- monoclinic TmMo$_2$SbO$_9$ (C2/c, no. 15), Mössbauer hyperfine parameters of 121Sb: DFT-r2SCAN isomer shift against InSb (Sb) -3.78 mm/s, quadrupole coupling (Sb) 17.44 mm/s, field gradient Vzz (Sb) -39.8 ×10²¹ V/m², field gradient's asymmetry (Sb) 0.07
- monoclinic K$_2$SbF$_5$ (P2$_1$/c, no. 14), Mössbauer hyperfine parameters of 121Sb: DFT-r2SCAN isomer shift against InSb (Sb) -4.89 mm/s, quadrupole coupling (Sb) 13.11 mm/s, field gradient Vzz (Sb) -29.9 ×10²¹ V/m², field gradient's asymmetry (Sb) 0.11
- Y4SbTe3 (I4/mmm), 121Sb Mössbauer spectrum: r2SCAN+rVV10 isomer shift against InSb (Sb) 1.78 mm/s, quadrupole coupling (Sb) 1.64 mm/s, field gradient Vzz (Sb) -3.75 ×10²¹ V/m², field gradient's asymmetry (Sb) 0.00
- orthorhombic Cs$_2$MgInSb$_2$ (Ibam, no. 72), Mössbauer hyperfine parameters of 121Sb: r2SCAN+rVV10 isomer shift against InSb (Sb) 0.41 mm/s, quadrupole coupling (Sb) -7.04 mm/s, field gradient Vzz (Sb) 16.0 ×10²¹ V/m², field gradient's asymmetry (Sb) 0.88
- tetragonal Ti$_3$Pt$_4$Bi$_2$Sb$_2$ (I-42m, no. 121), Mössbauer hyperfine parameters of 121Sb: DFT-r2SCAN isomer shift against InSb (Sb) 1.88 mm/s, quadrupole coupling (Sb) 3.50 mm/s, field gradient Vzz (Sb) -7.97 ×10²¹ V/m², field gradient's asymmetry (Sb) 0.02
- cubic RhInSb (F-43m, no. 216), Mössbauer hyperfine parameters of 121Sb: DFT-r2SCAN isomer shift against InSb (Sb) 0.21 mm/s, quadrupole coupling (Sb) 0.00 mm/s
- YbCdTiSbO7 (Imma), 121Sb Mössbauer spectrum: DFT-r2SCAN isomer shift against InSb (Sb) 8.41 mm/s, quadrupole coupling (Sb) -3.21 mm/s, field gradient Vzz (Sb) 7.31 ×10²¹ V/m², field gradient's asymmetry (Sb) 0.75
- cubic La$_3$SbI$_3$ (I4$_1$32, no. 214), Mössbauer hyperfine parameters of 121Sb: r2SCAN+rVV10 isomer shift against InSb (Sb) 1.27 mm/s, quadrupole coupling (Sb) -0.50 mm/s, field gradient Vzz (Sb) 1.15 ×10²¹ V/m², field gradient's asymmetry (Sb) 0.00
- ZrMn6Ge5Sb (P-6m2), 121Sb Mössbauer spectrum: DFT-r2SCAN isomer shift against InSb (Sb) 1.09 mm/s, quadrupole coupling (Sb) 10.44 mm/s, field gradient Vzz (Sb) -23.8 ×10²¹ V/m², field gradient's asymmetry (Sb) 0.00
- tetragonal SrCuBiSb (P4/nmm, no. 129), Mössbauer hyperfine parameters of 121Sb: r2SCAN+rVV10 isomer shift against InSb (Sb) 0.92 mm/s, quadrupole coupling (Sb) -2.74 mm/s, field gradient Vzz (Sb) 6.24 ×10²¹ V/m², field gradient's asymmetry (Sb) 0.00
- NiSbBO₅ (C2/c), 121Sb Mössbauer spectrum: DFT-r2SCAN isomer shift against InSb (Sb) 8.53 mm/s, quadrupole coupling (Sb) 2.45 mm/s, field gradient Vzz (Sb) 5.59 ×10²¹ V/m², field gradient's asymmetry (Sb) 0.99
- Ra2CdSb2 (Ibam), 121Sb Mössbauer spectrum: r2SCAN+rVV10 isomer shift against InSb (Sb) 0.83 mm/s, quadrupole coupling (Sb) 6.55 mm/s, field gradient Vzz (Sb) -14.9 ×10²¹ V/m², field gradient's asymmetry (Sb) 0.31
- hexagonal Pd$_6$Sb$_2$Se (P-62m, no. 189), Mössbauer hyperfine parameters of 121Sb: DFT-r2SCAN isomer shift against InSb (Sb) 0.73 mm/s, quadrupole coupling (Sb) -7.07 mm/s, field gradient Vzz (Sb) 16.1 ×10²¹ V/m², field gradient's asymmetry (Sb) 0.00
- triclinic KSbBrF$_3$ (P-1, no. 2), Mössbauer hyperfine parameters of 121Sb: DFT-r2SCAN isomer shift against InSb (Sb) -6.06 mm/s, quadrupole coupling (Sb) 13.10 mm/s, field gradient Vzz (Sb) -29.9 ×10²¹ V/m², field gradient's asymmetry (Sb) 0.33
- trigonal Sb$_2$Te$_3$ (P-3m1, no. 164), Mössbauer hyperfine parameters of 121Sb: r2SCAN+rVV10 isomer shift against InSb (Sb) -6.15 mm/s
- rhombohedral NaAg$_2$SbCl$_6$ (R3, no. 146), Mössbauer hyperfine parameters of 121Sb: r2SCAN+rVV10 isomer shift against InSb (Sb) -10.59 mm/s, quadrupole coupling (Sb) 0.32 mm/s, field gradient Vzz (Sb) -0.73 ×10²¹ V/m², field gradient's asymmetry (Sb) 0.00
- tetragonal ErZrSb (I4/mmm, no. 139), Mössbauer hyperfine parameters of 121Sb: DFT-r2SCAN isomer shift against InSb (Sb) 2.16 mm/s, quadrupole coupling (Sb) -0.87 mm/s, field gradient Vzz (Sb) 1.99 ×10²¹ V/m², field gradient's asymmetry (Sb) 0.00
- monoclinic SrSbAs (P2$_1$/m, no. 11), Mössbauer hyperfine parameters of 121Sb: r2SCAN+rVV10 isomer shift against InSb (Sb) -1.21 mm/s, quadrupole coupling (Sb) 17.35 mm/s, field gradient Vzz (Sb) -39.6 ×10²¹ V/m², field gradient's asymmetry (Sb) 0.12
- Pd8Pt2Sb (C2/m), 121Sb Mössbauer spectrum: DFT-r2SCAN isomer shift against InSb (Sb) 1.91 mm/s, quadrupole coupling (Sb) 0.86 mm/s, field gradient Vzz (Sb) -1.96 ×10²¹ V/m², field gradient's asymmetry (Sb) 0.78
- tetragonal V$_5$Sb$_4$ (I4/m, no. 87), Mössbauer hyperfine parameters of 121Sb: DFT-r2SCAN isomer shift against InSb (Sb) 0.53 mm/s, quadrupole coupling (Sb) 6.84 mm/s, field gradient Vzz (Sb) -15.6 ×10²¹ V/m², field gradient's asymmetry (Sb) 0.00
- cubic Tl$_3$SbSe$_3$ (P2$_1$3, no. 198), Mössbauer hyperfine parameters of 121Sb: r2SCAN+rVV10 isomer shift against InSb (Sb) -3.67 mm/s, quadrupole coupling (Sb) 8.50 mm/s, field gradient Vzz (Sb) -19.4 ×10²¹ V/m², field gradient's asymmetry (Sb) 0.00
- monoclinic Sr$_8$SbP$_4$ (C2/m, no. 12), Mössbauer hyperfine parameters of 121Sb: r2SCAN+rVV10 isomer shift against InSb (Sb) 0.96 mm/s, quadrupole coupling (Sb) 8.15 mm/s, field gradient Vzz (Sb) -18.6 ×10²¹ V/m², field gradient's asymmetry (Sb) 0.21
- tetragonal CrPt$_5$Sb (P4/mmm, no. 123), Mössbauer hyperfine parameters of 121Sb: DFT-r2SCAN isomer shift against InSb (Sb) 2.46 mm/s, quadrupole coupling (Sb) 1.61 mm/s, field gradient Vzz (Sb) -3.67 ×10²¹ V/m², field gradient's asymmetry (Sb) 0.00
- FeSb$_3$ skutterudite, Mössbauer hyperfine parameters of 121Sb: DFT-r2SCAN isomer shift against InSb (Sb) -0.73 mm/s, quadrupole coupling (Sb) 8.15 mm/s, field gradient Vzz (Sb) -18.6 ×10²¹ V/m², field gradient's asymmetry (Sb) 0.66